First-principles data

At the DFT-PBE level, AgAsS2 in R-3m shows a conventional cell volume (hexagonal axes) of 231.1 Å³ and a number of atoms in the cell of 12. According to r2SCAN+rVV10, MgZn3Zr4Rh4 in I4mm has a conventional cell volume of 395.8 Å³, a number of atoms in the cell of 24 and a volume per atom of 16.49 Å³. According to r2SCAN+SOC, Sn3Be3Se4Te2 in P3m1 has a conventional cell volume of 349.0 Å³, a number of atoms in the cell of 12 and a volume per atom of 29.09 Å³. At the DFT-r2SCAN level, Au9InSn2 in P-1 shows a conventional cell volume (12 atoms) of 236.4 Å³. According to SevenNet-0 (machine-learned potential), SnAl2GeO6 in R3 has a conventional cell volume (hexagonal axes) of 314.8 Å³, a number of atoms in the cell of 30 and a volume per atom of 10.49 Å³. According to DFT-r2SCAN, CaLa in P-3m1 has a conventional cell volume (4 atoms) of 164.6 Å³. At the PBE+D3(BJ) level, BaGeCO in P3m1 shows a conventional cell volume (4 atoms) of 70.76 Å³. According to PET-MAD-S 1.6 (machine-learned potential), KLi2AsS4 in I-42m has a conventional cell volume (Z = 2) of 358.6 Å³. At the DFT-r2SCAN level, Ca24Mg7SnO32 in Fmmm shows a conventional cell volume (Z = 4) of 3315 Å³ and a volume per atom of 12.95 Å³. According to DFT-PBEsol, hafnium mononitride in Immm has a conventional cell volume of 45.26 Å³ and a number of atoms in the cell of 4. At the PET-MAD-S 1.6 (machine-learned potential) level, MoSe2F in R-3m shows a conventional cell volume (hexagonal axes) of 231.5 Å³ and a number of atoms in the cell of 12. At the DFT-r2SCAN level, antiperovskite Sr3SnO shows a conventional cell volume (5 atoms) of 136.3 Å³. According to DFT-r2SCAN, Yb3Ge5 in P-62m has a conventional cell volume (Z = 1) of 171.1 Å³. At the PET-OMat-S (machine-learned potential) level, LaRh3 in R-3m shows a conventional cell volume (hexagonal axes, Z = 9) of 662.6 Å³ and a volume per atom of 18.41 Å³. According to DFT-HSE06, Ba2SrCu3O6 in C2/m has a conventional cell volume (Z = 2) of 347.2 Å³. At the PET-OMat-S (machine-learned potential) level, CoCu6Al in P4/mmm shows a conventional cell volume of 95.45 Å³ and a number of formula units Z of 1. At the DFT-r2SCAN level, Sc4Ga2Ge3O15 in Cc shows a conventional cell volume of 1165 Å³ and a number of formula units Z of 4. According to rev-vdW-DF2, PbGe3Se4 in Pm has a conventional cell volume of 199.3 Å³ and a number of formula units Z of 1. According to DFT-PBEsol, AuZn3 in Pm-3m has a conventional cell volume of 57.24 Å³ and a number of atoms in the cell of 4. At the DFT-r2SCAN level, YAu2GaAl in P4/nmm shows a conventional cell volume of 194.9 Å³, a number of atoms in the cell of 10 and a volume per atom of 19.49 Å³. According to DFT-r2SCAN, CaLaCuSe2S in Cmcm has a conventional cell volume (Z = 4) of 576.0 Å³ and a volume per atom of 24.00 Å³. According to DFT-PBE, Sn2SeS3 in R-3m has a conventional cell volume (hexagonal axes) of 913.6 Å³, a number of formula units Z of 6 and a volume per atom of 25.38 Å³. At the DFT-HSE06 level, bismuth sodium titanate in Imm2 (remark: doubtful: this method may have relaxed the cell to another structure than the given one) shows a conventional cell volume (Z = 2) of 240.3 Å³. At the DFT-r2SCAN level, MgSn2O3 in P3m1 shows a conventional cell volume of 223.0 Å³ and a number of atoms in the cell of 12.